DFT results

GeNi2Zn2 [P-3m1] by r²SCAN → ρ_calc 7.927 g cm⁻³, avg. NN distance r_NN 2.411 Å, lattice parameter along the a axis 3.946 Å, unit-cell edge length c 4.984 Å, ⟨d_NN⟩ (Ni site, 11-fold coordination) 2.517 Å
CGaTa3 [Cmcm] by r²SCAN → ρ_calc 14.23 g cm⁻³, energy above the convex hull of competing phases 4 meV/atom, E_coh 7.42 eV per atom, electronic density of states at the Fermi level N(E_F) 0.38 per eV per atom
Ag3Cs4CuPo4 [I-42m] by r²SCAN → ρ_calc 6.451 g cm⁻³, avg. NN distance r_NN 3.211 Å, lattice parameter along the a axis 7.280 Å, unit-cell edge length c 17.05 Å, avg. distance from Ag to its 4 NNs 3.022 Å, avg. distance from Cu to its 4 NNs 2.882 Å
V2MoS6 [P63/mmc], no spin by r2SCAN+rVV10 → ρ_calc 4.11 g cm⁻³, E_coh 4.82 eV per atom, electronic density of states at the Fermi level N(E_F) 0.731 per eV per atom
melt-quenched amorphous zirconium aluminum oxide (Al/(Zr+Al) = 0.42) by r2SCAN+rVV10 (remark: a learned potential made the glass) → volumetric mass density 4.630 g cm⁻³, elastic modulus (E) 144.308 GPa, average cation coordination number 5.697, bond length (mean) 2.023 Å, formation energy -3.475 eV per atom
As2CoO6 [P-31m] by r2SCAN+U → ρ_calc 5.66 g cm⁻³, energy above the convex hull of competing phases -58 meV/atom
Au4CaIn2 [I4/mmm] by r²SCAN → ρ_calc 12.09 g cm⁻³, avg. NN distance r_NN 2.861 Å, lattice parameter along the a axis 7.108 Å, unit-cell edge length c 5.752 Å, ⟨d_NN⟩ (In site, 10-fold coordination) 2.929 Å
AlCdSbTe [Pmn2_1] by rev-vdW-DF2 → ρ_calc 5.02 g cm⁻³, energy above the convex hull of competing phases 4 meV/atom